Simulation summary

compound, symmetry, theory, result
Sc3Ni20B6, Fm-3m, DFT (r2SCAN), ⟨q_Bader⟩(Sc) 1.57 e; ⟨q_Bader⟩(Ni) -0.13 e; ⟨q_Bader⟩(B) -0.35 e
AlV₂Te₄, Fd-3m, r2SCAN+rVV10, ⟨q_Bader⟩(Al) 1.97 e; ⟨q_Bader⟩(V) 1.12 e; ⟨q_Bader⟩(Te) -1.05 e
K₇O₂IBr₂, I4/mmm, r2SCAN+rVV10, ⟨q_Bader⟩(K) 0.79 e; ⟨q_Bader⟩(O) -1.52 e; ⟨q_Bader⟩(I) -0.81 e; ⟨q_Bader⟩(Br) -0.86 e
ZrTa2Al, P4mm, DFT (r2SCAN), ⟨q_Bader⟩(Zr) 0.97 e; ⟨q_Bader⟩(Ta) -0.29 e; ⟨q_Bader⟩(Al) -0.39 e
Sr₂ScInSe₅, Cmc2₁, r2SCAN+rVV10, ⟨q_Bader⟩(Sr) 1.53 e; ⟨q_Bader⟩(Sc) 1.81 e; ⟨q_Bader⟩(In) 1.11 e; ⟨q_Bader⟩(Se) -1.20 e
RbCdFe₂Br₈, C2/m, r2SCAN+U+rVV10, ⟨q_Bader⟩(Rb) 0.88 e; ⟨q_Bader⟩(Cd) 1.10 e; ⟨q_Bader⟩(Fe) 1.33 e; ⟨q_Bader⟩(Br) -0.58 e
Ag₅GeO₄, P2₁/c, DFT (r2SCAN), ⟨q_Bader⟩(Ag) 0.48 e; ⟨q_Bader⟩(Ge) 2.38 e; ⟨q_Bader⟩(O) -1.19 e
Ni4RuPt3, C2/m, DFT (r2SCAN), ⟨q_Bader⟩(Ni) 0.33 e; ⟨q_Bader⟩(Ru) 0.19 e; ⟨q_Bader⟩(Pt) -0.51 e
C₁₂H₈BrClN₂O₄, P-1, r2SCAN+rVV10, ⟨q_Bader⟩(C) 0.26 e; ⟨q_Bader⟩(H) 0.18 e; ⟨q_Bader⟩(O) -0.86 e; ⟨q_Bader⟩(N) -0.47 e; ⟨q_Bader⟩(Br) -0.04 e; ⟨q_Bader⟩(Cl) -0.20 e
Sc4C2F, R-3m, DFT (r2SCAN), ⟨q_Bader⟩(Sc) 1.42 e; ⟨q_Bader⟩(C) -2.30 e; ⟨q_Bader⟩(F) -0.93 e
BaCuP, P-6m2, DFT (r2SCAN), ⟨q_Bader⟩(Ba) 1.29 e; ⟨q_Bader⟩(Cu) -0.02 e; ⟨q_Bader⟩(P) -1.28 e
Mg₂Ag₂Bi, P4/mbm, DFT (r2SCAN), ⟨q_Bader⟩(Mg) 1.53 e; ⟨q_Bader⟩(Ag) -1.29 e; ⟨q_Bader⟩(Bi) -0.47 e
potassium magnesium orthovanadate, R-3, DFT (r2SCAN), ⟨q_Bader⟩(K) 0.87 e; ⟨q_Bader⟩(Mg) 1.77 e; ⟨q_Bader⟩(V) 2.26 e; ⟨q_Bader⟩(O) -1.22 e
Mg2Pd3Ga2, C2/m, DFT (r2SCAN), ⟨q_Bader⟩(Mg) 1.59 e; ⟨q_Bader⟩(Pd) -1.26 e; ⟨q_Bader⟩(Ga) 0.30 e
Y₅Au₂, C2/c, DFT (r2SCAN), ⟨q_Bader⟩(Y) 1.23 e; ⟨q_Bader⟩(Au) -3.07 e
La₂WC₂, P4₂/mnm, DFT (r2SCAN), ⟨q_Bader⟩(La) 1.24 e; ⟨q_Bader⟩(W) 0.95 e; ⟨q_Bader⟩(C) -1.71 e
Pd2AuGa2, P4/mbm, DFT (r2SCAN), ⟨q_Bader⟩(Pd) -0.43 e; ⟨q_Bader⟩(Au) -0.33 e; ⟨q_Bader⟩(Ga) 0.60 e
TaMnFeIr, F-43m, DFT (r2SCAN), ⟨q_Bader⟩(Ta) 1.35 e; ⟨q_Bader⟩(Mn) 0.66 e; ⟨q_Bader⟩(Fe) -0.24 e; ⟨q_Bader⟩(Ir) -1.77 e
Hf3Mn2Cu, P4/mmm, DFT (r2SCAN), ⟨q_Bader⟩(Hf) 1.01 e; ⟨q_Bader⟩(Mn) -0.87 e; ⟨q_Bader⟩(Cu) -1.27 e
BaCoP, Cmce, DFT (r2SCAN), ⟨q_Bader⟩(Ba) 1.23 e; ⟨q_Bader⟩(Co) -0.13 e; ⟨q_Bader⟩(P) -1.10 e
KNaSi₂O₅, P2₁/c, DFT (r2SCAN), ⟨q_Bader⟩(K) 0.88 e; ⟨q_Bader⟩(Na) 0.89 e; ⟨q_Bader⟩(Si) 3.32 e; ⟨q_Bader⟩(O) -1.68 e
MgSn₂Sb₂, Cmc2₁, r2SCAN+rVV10, ⟨q_Bader⟩(Mg) 1.52 e; ⟨q_Bader⟩(Sn) 0.27 e; ⟨q_Bader⟩(Sb) -1.03 e
Ag₂TiTe₃O₁₂, C2/m, DFT (r2SCAN), ⟨q_Bader⟩(Ag) 0.75 e; ⟨q_Bader⟩(Ti) 2.41 e; ⟨q_Bader⟩(Te) 3.51 e; ⟨q_Bader⟩(O) -1.20 e
Zr₂NiRu, P4/mmm, DFT (r2SCAN), ⟨q_Bader⟩(Zr) 1.46 e; ⟨q_Bader⟩(Ni) -1.31 e; ⟨q_Bader⟩(Ru) -1.61 e